Simulation summary

the interface of AlAsSb (Sb fraction 0.75) with AlGaSb (Al fraction 0.125), (001) orientation, at the in-plane lattice constant of AlAs0.25Sb0.75 was studied in HSE06 + spin-orbit coupling, where its CBM of the second layer relative to the first layer equals -0.126 eV, its VBM of the first layer relative to the second layer equals -0.586 eV, its calculated energy gap of the first layer equals 1.473 eV and its calculated energy gap of the second layer equals 0.761 eV.
Within HSE06, Cs2SiSeS2 (C2/m) is found to have a calculated minimum direct band gap of 3.87 eV and a bandgap calculated with spin–orbit coupling (SOC) of 3.75 eV.
Within rVV10, a 2D slab of MoReS3Se (P2/m) (1-layer slab) is found to have an electronic density of states near the Fermi level (within about 0.2 eV) of 0.530 states/eV per atom.
AlCrIrO6 (P42nm) was studied in r²SCAN+U, where its largest sphere-integrated spin magnetic moment equals 2.09 μ_B and its ΔE (lowest non-altermagnetic order minus lowest altermagnetic order) equals -75 meV per magnetic atom.
The (219) surface of Ta2NbW4Re2 (I4/mmm) was studied in r2SCAN, where its E_surf equals 3.62 J/m².
Ta3Nb4Mo (P4/mmm) was studied in r2SCAN, where its reflectance at 450 nm equals 54 %, its reflectance at 550 nm equals 53 %, its reflectance at 633 nm equals 54 % and its reflectance at 650 nm equals 54 %.
a (100)-oriented LaAgIn5 surface (P4/mmm) (outermost layer a half-occupied layer of In, subsurface LaAgIn2) was studied in r2SCAN, where its E_surf equals 0.68 J/m².
Within r2SCAN, MgGe2 (R-3m) is found to have a resistivity–mean free path product along the worst axis of 27.4 ×10⁻¹⁶ Ω m².